First-principles data

r2SCAN+rVV10 run on K1 O1 Rb1 (R-3m, rhombohedral) finished: conventional cell volume (hexagonal axes, 18 atoms) = 445.9 Å³
r2SCAN+U run on Fe1 Hf2 In1 O6 (P6/mmm, hexagonal) finished: unit cell volume (20 atoms) = 337.4 Å³, volume per atom = 16.87 Å³
PET-OMat-S (machine-learned potential) run on Fe5 Si1 Sn2 (Cmmm, orthorhombic) (remark: not the ground state) finished: cell volume = 214.4 Å³, number of formula units Z = 2
HSE06 run on Al1 La3 Li3 Mg2 Y3 (Imm2, orthorhombic) finished: unit cell volume = 679.6 Å³, number of atoms in the cell = 24
r2SCAN run on Ba1 Co1 O2 (I-42d, tetragonal) finished: unit cell volume (Z = 4) = 244.5 Å³
r2SCAN run on Fe5Pt4Au (P4/nmm) finished: volume of the unit cell = 282.8 Å³, number of formula units Z = 2
r2SCAN+U+rVV10 run on Br9 Cr2 Li1 Rb3 (P-3m1, trigonal) finished: unit cell volume = 427.7 Å³, number of atoms in the cell = 15
r2SCAN run on Fe1 Mn1 Ni4 Pt4 (P4mm, tetragonal) (remark: not the ground state) finished: unit-cell volume = 131.2 Å³, number of atoms in the cell = 10
PET-OMAD-S (machine-learned potential) run on ordered YAs0.75P0.25 (Pm-3m, cubic) finished: conventional cell volume = 186.9 Å³, number of atoms in the cell = 8
r2SCAN run on Ni6InPb (P4/mmm) finished: cell volume (Z = 1) = 104.0 Å³
r2SCAN run on Ir2CdAl (P4/mmm) finished: unit cell volume = 59.87 Å³, number of atoms in the cell = 4, volume per atom = 14.97 Å³
MACE-MPA-0 (machine-learned potential) run on Ga2 Ir2 Ni1 Si1 Ti3 (Amm2, orthorhombic) finished: volume of the conventional unit cell = 259.9 Å³, number of formula units Z = 2
PET-MAD-S 1.6 (machine-learned potential) run on La4 Pd3 Pt3 Sr2 (I4/mmm, tetragonal) finished: unit-cell volume (Z = 2) = 587.0 Å³
PBEsol run on ZnCr2O4 (I41/amd) finished: unit cell volume = 283.4 Å³, number of formula units Z = 4, volume per atom = 10.12 Å³
r2SCAN+D3(BJ)-ATM run on Ag2 Cs1 K1 S4 Zr1 (P2, monoclinic) finished: conventional cell volume = 249.0 Å³, number of atoms in the cell = 9
r2SCAN+rVV10 run on Hf2 Mn1 Se6 Tl3 (C2/m, monoclinic) finished: unit cell volume (Z = 2) = 615.8 Å³
r2SCAN run on Fe1 La3 O6 S3 W1 (P6_3/m, hexagonal) finished: unit cell volume = 430.1 Å³, number of atoms in the cell = 28, volume per atom = 15.36 Å³
HSE06 run on H4 Pt1 Rb2 (I4/mmm, tetragonal) finished: cell volume = 298.6 Å³, number of atoms in the cell = 14
r2SCAN+D4 run on B4 H4 S6 (P-1, triclinic) finished: unit cell volume = 487.2 Å³, number of atoms in the cell = 28
PBEsol run on Ba2 Mg1 N1 Ru1 (P4/mmm, tetragonal) finished: conventional cell volume = 126.1 Å³, number of atoms in the cell = 5
r2SCAN+D3 run on Bi1 Sb1 Se2 Te1 (R3m, rhombohedral) finished: unit cell volume (hexagonal axes) = 449.1 Å³, number of atoms in the cell = 15
r2SCAN run on P1 Ta1 Te1 (C2/m, monoclinic) finished: cell volume = 238.4 Å³, number of formula units Z = 4, volume per atom = 19.87 Å³
PET-MAD-S 1.6 (machine-learned potential) run on Sc2Zr2Si3GeAs4 (Fmm2) finished: volume of the conventional unit cell = 888.1 Å³, number of atoms in the cell = 48
r2SCAN+rVV10 run on Sc4BN5 (C2/m) finished: volume of the unit cell = 207.7 Å³, number of formula units Z = 2